First-principles data

Compound  Space group  Functional  η_cell under solar irradiation [%]  FF under sunlight [%]  Short-circuit responsivity under the solar spectrum [mA/W]  Open-circuit voltage under solar illumination [V]
HgTeO3  #2  a photovoltaic cell's simulation (drift-diffusion, with HSE06's gap and AMSET on r2SCAN's bands)  0.134  84  1  2.48